DFT results

* GaAg₂BO₄ in #82, interstitial O (Oᵢ), equilibrated with the crystal's decomposition phases: r2SCAN with HSE06 band edges (remark: further charges may be stable) formation energy with Fermi level at valence band top (charge -1) 3.69 eV, formation energy with Fermi level at valence band top (charge -2) 6.05 eV
* Y2ScInS6 in R3, F on S's site, site 9b at 0.04 0.35 0.77, in the growth that favours it most: r2SCAN with HSE06 band edges formation energy with Fermi level at valence band top (charge +1) -0.89 eV, formation energy with Fermi level at valence band top (charge -1) 3.83 eV
* CdNaAs in #62, antisite Cd on the Na sublattice (Cd_{Na}), growth conditions most conducive to defect formation: r2SCAN with HSE06 band edges formation energy with Fermi level at valence band top (charge +1) 0.11 eV, formation energy with Fermi level at valence band top (charge 0) 0.34 eV
* GaInS₃ in #36, interstitial S (Sᵢ), growth conditions most conducive to defect formation: r2SCAN+rVV10 with HSE06 band edges formation energy with Fermi level at valence band top (charge -2) 6.34 eV
* Ag2ScInO4 in P-3m1, Ag on In's site, in equilibrium with the phases into which the crystal would decompose: r2SCAN with HSE06 band edges (remark: further charges may be stable) formation energy with Fermi level at valence band top (charge -1) 2.62 eV, formation energy with Fermi level at valence band top (charge -2) 4.95 eV
* Mg₃TeO₆ in #148, F-for-O substitution (F_{O}), at (0.03, 0.2, 0.4), Wyckoff 18f, defect E_form minimized over allowed chemical potentials: r2SCAN with HSE06 band edges (remark: further charges may be stable) formation energy with Fermi level at valence band top (charge +1) -1.94 eV, formation energy with Fermi level at valence band top (charge 0) 1.90 eV, formation energy with Fermi level at valence band top (charge -1) 5.74 eV
* CuCaP in #194, Ca vacancy defect (Vac_{Ca}), growth conditions most conducive to defect formation: r2SCAN with HSE06 band edges formation energy with Fermi level at valence band top (charge 0) 0.54 eV, formation energy with Fermi level at valence band top (charge -1) 0.55 eV, formation energy with Fermi level at valence band top (charge -2) 0.59 eV
* MgScGaO4 in Imma, Mg vacancy, in the growth that favours it most: r2SCAN with HSE06 band edges (remark: further charges may be stable) formation energy with Fermi level at valence band top (charge +2) 3.25 eV, formation energy with Fermi level at valence band top (charge 0) 4.43 eV, formation energy with Fermi level at valence band top (charge -1) 5.12 eV, formation energy with Fermi level at valence band top (charge -2) 7.11 eV
* Sb2TeSe2 in R3m, Te on Se's site, site 3a at 0 0 0.83, in the growth that favours it most: r2SCAN+rVV10 with HSE06 band edges formation energy with Fermi level at valence band top (charge 0) -0.04 eV
* aragonite CaCO₃ in #62, H interstitial (Hᵢ), growth conditions most conducive to defect formation: r2SCAN with HSE06 band edges formation energy with Fermi level at valence band top (charge +1) -1.37 eV, formation energy with Fermi level at valence band top (charge -1) 5.90 eV
* Cu₂SiTe₃ in #9, F-for-Te substitution (F_{Te}), under growth conditions most conducive to the defect, on the 4a site at (0.38, 0.08, 0.13): r2SCAN+rVV10 with HSE06 band edges formation energy with Fermi level at valence band top (charge -1) 2.56 eV
* YLa₃O₆ in #206, F-for-O substitution (F_{O}), growth conditions most conducive to defect formation: r2SCAN with HSE06 band edges (remark: further charges may be stable) formation energy with Fermi level at valence band top (charge +1) -3.77 eV
* AlZn₂CuSe₄ in #121, Li-for-Zn substitution (Li_{Zn}), growth conditions most conducive to defect formation: r2SCAN with HSE06 band edges formation energy with Fermi level at valence band top (charge 0) 1.01 eV, formation energy with Fermi level at valence band top (charge -1) 1.12 eV
* SnCdSbP in #9, O-for-Sb substitution (O_{Sb}), growth conditions most conducive to defect formation: r2SCAN+rVV10 with HSE06 band edges formation energy with Fermi level at valence band top (charge +1) 1.95 eV, formation energy with Fermi level at valence band top (charge 0) 2.44 eV, formation energy with Fermi level at valence band top (charge -1) 2.69 eV
* LaKS₂ in #166, La vacancy defect (Vac_{La}), growth conditions most conducive to defect formation: r2SCAN+rVV10 with HSE06 band edges (remark: further charges may be stable) formation energy with Fermi level at valence band top (charge -3) 7.85 eV
* MoW₂Se₆ in #187, Mo vacancy defect (Vac_{Mo}), growth conditions most conducive to defect formation: r2SCAN+rVV10 with HSE06 band edges formation energy with Fermi level at valence band top (charge -4) 7.32 eV
* Mg₃Rb₄H₁₀ in #64, Ba-for-Rb substitution (Ba_{Rb}), Wyckoff site 8f, x = 0, y = 0.04, z = 0.36, chemical potentials fixed by the decomposition phases: r2SCAN with HSE06 band edges (remark: further charges may be stable) formation energy with Fermi level at valence band top (charge +1) -2.67 eV, formation energy with Fermi level at valence band top (charge -1) 5.81 eV
* cubic antiperovskite BiCa₃N, Nd-for-Ca substitution (Nd_{Ca}), growth conditions most conducive to defect formation: r2SCAN with HSE06 band edges formation energy with Fermi level at valence band top (charge +1) -0.72 eV, formation energy with Fermi level at valence band top (charge 0) 0.33 eV
* HfZrO4 in P-1, interstitial Hf, in the growth that favours it most: r2SCAN with HSE06 band edges (remark: further charges may be stable) formation energy with Fermi level at valence band top (charge +4) -10.25 eV, formation energy with Fermi level at valence band top (charge +3) -7.22 eV, formation energy with Fermi level at valence band top (charge +2) -3.65 eV, formation energy with Fermi level at valence band top (charge +1) 0.29 eV, formation energy with Fermi level at valence band top (charge 0) 4.78 eV
* Zn₂YLaAs₂O₂ in #99, Al-for-Zn substitution (Al_{Zn}), growth conditions most conducive to defect formation: r2SCAN with HSE06 band edges formation energy with Fermi level at valence band top (charge +1) 0.91 eV, formation energy with Fermi level at valence band top (charge 0) 2.48 eV, formation energy with Fermi level at valence band top (charge -1) 4.47 eV
* NbSr₂N₃ in #15, S-for-N substitution (S_{N}), at (0.17, 0.34, 0.37), Wyckoff 8f, defect E_form minimized over allowed chemical potentials: r2SCAN with HSE06 band edges formation energy with Fermi level at valence band top (charge 0) 2.22 eV, formation energy with Fermi level at valence band top (charge -1) 5.04 eV
* AlSr₂BaO₄F in #140, N-for-O substitution (N_{O}), growth conditions most conducive to defect formation: r2SCAN with HSE06 band edges formation energy with Fermi level at valence band top (charge +2) -0.80 eV, formation energy with Fermi level at valence band top (charge +1) 0.35 eV, formation energy with Fermi level at valence band top (charge 0) 1.55 eV, formation energy with Fermi level at valence band top (charge -1) 4.21 eV
* Be₂GeSiAs₄ in #82, Al-for-Si substitution (Al_{Si}), growth conditions most conducive to defect formation: r2SCAN with HSE06 band edges formation energy with Fermi level at valence band top (charge 0) 0.64 eV, formation energy with Fermi level at valence band top (charge -1) 0.68 eV
* stannite CdAg₂GeSe₄ in #121, Ge vacancy defect (Vac_{Ge}), growth conditions most conducive to defect formation: r2SCAN+rVV10 with HSE06 band edges formation energy with Fermi level at valence band top (charge +2) 1.60 eV, formation energy with Fermi level at valence band top (charge +1) 1.93 eV, formation energy with Fermi level at valence band top (charge -3) 5.18 eV
* ThNBr in P4/nmm, Y on Th's site, in the growth that favours it most: r2SCAN+rVV10 with HSE06 band edges (remark: further charges may be stable) formation energy with Fermi level at valence band top (charge +3) -1.29 eV, formation energy with Fermi level at valence band top (charge +2) -0.21 eV, formation energy with Fermi level at valence band top (charge +1) 1.43 eV, formation energy with Fermi level at valence band top (charge -1) 2.23 eV
* ThBaBr₆ in #51, O-for-Br substitution (O_{Br}), Wyckoff 4i, x = 0.07, y = 0, z = 0.86, growth conditions giving the defect its lowest formation energy: r2SCAN+rVV10 with HSE06 band edges formation energy with Fermi level at valence band top (charge +1) 2.03 eV, formation energy with Fermi level at valence band top (charge -1) 2.84 eV
* MoBaO₄ in #11, H interstitial (Hᵢ), growth conditions most conducive to defect formation: r2SCAN with HSE06 band edges (remark: further charges may be stable) formation energy with Fermi level at valence band top (charge +1) -2.08 eV, formation energy with Fermi level at valence band top (charge 0) 2.06 eV, formation energy with Fermi level at valence band top (charge -1) 5.89 eV
* SnCd₂GeP₄ in #82, Er-for-Cd substitution (Er_{Cd}), 2c site (0, 0.5, 0.25), most favorable growth conditions for this defect: r2SCAN with HSE06 band edges formation energy with Fermi level at valence band top (charge +1) 0.75 eV, formation energy with Fermi level at valence band top (charge 0) 2.13 eV, formation energy with Fermi level at valence band top (charge -1) 4.07 eV
* SrSc2O4 in Pnma, N on O's site, site 4c at 0.29 0.25 0.84, in the growth that favours it most: r2SCAN with HSE06 band edges formation energy with Fermi level at valence band top (charge +1) 1.32 eV, formation energy with Fermi level at valence band top (charge 0) 2.27 eV, formation energy with Fermi level at valence band top (charge -1) 4.18 eV
* cristobalite-type BAsO4 in I-4, interstitial H, in the growth that favours it most: r2SCAN with HSE06 band edges formation energy with Fermi level at valence band top (charge +1) -2.31 eV, formation energy with Fermi level at valence band top (charge 0) 1.99 eV, formation energy with Fermi level at valence band top (charge -1) 6.34 eV
* PtRb₂Cl₆ in #225, interstitial Pt (Ptᵢ), growth conditions most conducive to defect formation: r2SCAN+rVV10 with HSE06 band edges (remark: further charges may be stable) formation energy with Fermi level at valence band top (charge +4) -1.42 eV, formation energy with Fermi level at valence band top (charge +3) -1.20 eV, formation energy with Fermi level at valence band top (charge +2) -1.10 eV, formation energy with Fermi level at valence band top (charge +1) 0.34 eV, formation energy with Fermi level at valence band top (charge 0) 2.05 eV, formation energy with Fermi level at valence band top (charge -1) 4.45 eV
* InSiP₃ in #62, Se-for-P substitution (Se_{P}), 4c site (0.13, 0.25, 0.1), most favorable growth conditions for this defect: r2SCAN with HSE06 band edges formation energy with Fermi level at valence band top (charge +1) 0.44 eV, formation energy with Fermi level at valence band top (charge 0) 0.93 eV, formation energy with Fermi level at valence band top (charge -1) 1.58 eV